{"formula": "rock-salt NbC", "sg": "Fm-3m, #225", "xc": "MACE-MPA-0 (machine-learned potential)", "unit cell volume (Z = 4) [Å³]": 91.27}
{"formula": "Rb3Al2(PO4)3", "sg": "Cmc21, #36", "xc": "r2SCAN meta-GGA", "unit cell volume [Å³]": 1306, "number of atoms in the cell": 80, "volume per atom [Å³]": 16.33}